At the r2SCAN meta-GGA level, ErFeC (space group #131) shows a modulus of elasticity in shear of 65 GPa and a tensile modulus of 166 GPa.

At the r2SCAN+rVV10 level, MoGeSiP₆ (space group #1) shows a modulus of elasticity in shear of 90 GPa and a tensile modulus of 218 GPa.

According to r2SCAN meta-GGA, Pd₇Se₄ (space group #18) has a modulus of elasticity in shear of 29 GPa and a tensile modulus of 81 GPa.

At the r2SCAN meta-GGA level, WCr2 (space group Fd-3m) shows a modulus of elasticity in shear of 77.1 GPa, a tensile modulus of 213 GPa, a Poisson's ratio of 0.38, a D_calc of 12.4 g/cc, a bulk modulus B of 296 GPa and a universal anisotropy of 2.5.